Simulation summary

Within HSE06 + SOC, BiIn2S4 [Imma] is found to have a undoped Seebeck coefficient (c, 300 K) of -2 μV/K, a undoped Seebeck coefficient (c, 600 K) of -2 μV/K and a undoped Seebeck coefficient (c, 900 K) of -3 μV/K.